Simulation summary

We ran r2SCAN on Tl2FePu3O12 in C2/m, monoclinic and found that its m_e* (DOS) is 3.6 m0, its effective density of states at the conduction band edge at 300 K is 1.7e+20 per cm³, its separation between the lowest conduction band and the next one of the same spin is 0.00 eV, its exchange splitting between the conduction band minima of the two spin channels is 0.12 eV, its effective mass of holes is 4.9 m0 and its density of states effective mass of holes is 5.7 m0.